First-principles data

Calculations on TiNb2Ga in P4/mmm, no. 123 with DFT (r2SCAN) yield a ρλ along the worst axis of 13.7 ×10⁻¹⁶ Ω m².
Calculations on Ca2In4Bi3 in C2/m, no. 12 with r2SCAN+rVV10 yield a ρλ along the worst axis of 26.1 ×10⁻¹⁶ Ω m².
Calculations on Ba2Sr3In2 in C2/m, no. 12 with DFT (r2SCAN) yield a ρλ along the worst axis of 108 ×10⁻¹⁶ Ω m² and a spin polarization P of the electric current of 68 %.
With DFT (r2SCAN), we obtain for Ba12SrPd7 in R-3, no. 148 a ρλ along the worst axis of 109 ×10⁻¹⁶ Ω m².
With DFT (r2SCAN), we obtain for Rh6PdPt in C2/m, no. 12 a ρλ along the worst axis of 5.68 ×10⁻¹⁶ Ω m².
With DFT (r2SCAN), we obtain for CaLa2Pd4Ge3 in P-4m2, no. 115 a ρλ along the worst axis of 29.5 ×10⁻¹⁶ Ω m².
Calculations on Sc5CoCu4 in P4/mmm with DFT (r2SCAN) yield a ρλ along the worst axis of 32.6 ×10⁻¹⁶ Ω m².
Calculations on La3RuIn3Ge2 in P-62m with DFT (r2SCAN) yield a ρλ along the worst axis of 40.8 ×10⁻¹⁶ Ω m².